BaZrO$_{3}$ (100) (Pm$\bar{3}$m)/Ba$_{3}$MgNb$_{2}$O$_{9}$ (01$\bar{1}$1) (P$\bar{3}$m1) junction | r²SCAN+rVV10 | work per unit area to separate the interface into two free surfaces: 2.77 J/m2 | shortest distance across the interface: 1.99 Å | interfacial dipole: -2.46 eV
Ti$_{3}$Al (10$\bar{1}$0) (P6$_{3}$/mmc)/CuAlO$_{2}$ (01$\bar{1}$2) (R$\bar{3}$m) junction | r²SCAN+rVV10 (remark: this method failed a lab check: work of separation) | work per unit area to separate the interface into two free surfaces: 2.10 J/m2
Au (111)/Ca-terminated CaTiO$_{3}$ (010) interface | r²SCAN+rVV10 (remark: this method failed a lab check: a work of adhesion's change between two substrates) | reversible work per unit area to separate the interface into two free surfaces: 0.82 J/m2 | work of adhesion (capped at twice the metal surface energy): 0.82 J/m2 | Young contact angle θ$_{Y}$: 110 deg
P-1 HfZrO4(001) [baddeleyite (001)] on Fm-3m ZrO2(110) | r²SCAN+rVV10 | work per unit area to separate the interface into two free surfaces: 2.12 J/m2 | shortest distance across the interface: 1.94 Å | interfacial dipole: 1.71 eV
ZrSi$_{2}$ (021) (Cmcm)/V$_{2}$B$_{3}$ (010) (Cmcm) junction | r²SCAN+rVV10 | work per unit area to separate the interface into two free surfaces: 4.20 J/m2 | shortest distance across the interface: 2.12 Å | contact potential: 0.73 eV
Ni (001)/Y$_{2}$SiO$_{5}$ ($\bar{1}$11) interface | r²SCAN+rVV10 (remark: this method failed a lab check: a work of adhesion's change between two substrates) | reversible work per unit area to separate the interface into two free surfaces: 1.43 J/m2 | work of adhesion (capped at twice the metal surface energy): 1.43 J/m2 | Young contact angle θ$_{Y}$: 121 deg
R-3m NaLuS2(0001) on I-42m Ag2BaGeS4(100) | r²SCAN+rVV10 | work per unit area to separate the interface into two free surfaces: 0.299 J/m2 | shortest distance across the interface: 2.92 Å | interfacial dipole: -1.28 eV
Au (111) (Fm$\bar{3}$m)/Mg$_{2}$Sn (111) (Fm$\bar{3}$m) junction | r²SCAN+rVV10 (remark: this method failed a lab check: work of separation) | work per unit area to separate the interface into two free surfaces: 1.58 J/m2
Al (100) (Fm$\bar{3}$m)/NbRu (101) (P4/mmm) junction, fit 3 | r²SCAN+rVV10 | work per unit area to separate the interface into two free surfaces: 3.51 J/m2 | shortest distance across the interface: 2.48 Å | contact potential: 0.00369 eV
Fm-3m PtSn2(111) on R-3m PtTe(0001) | r²SCAN+rVV10 | work per unit area to separate the interface into two free surfaces: 0.66 J/m2 | shortest distance across the interface: 2.96 Å | contact potential: -0.45 eV
GaN (110) (F$\bar{4}$3m)/SrZnO$_{2}$ (001) (Pnma) junction | r²SCAN+rVV10 | work per unit area to separate the interface into two free surfaces: 1.98 J/m2 | shortest distance across the interface: 1.86 Å | interfacial dipole: 0.91 eV
Cr$_{3}$C$_{2}$ (001) (Pnma)/Gd$_{2}$BiO$_{2}$ (001) (I4/mmm) junction | r²SCAN+rVV10 | work per unit area to separate the interface into two free surfaces: 2.73 J/m2 | shortest distance across the interface: 2.95 Å | contact potential: 0.787 eV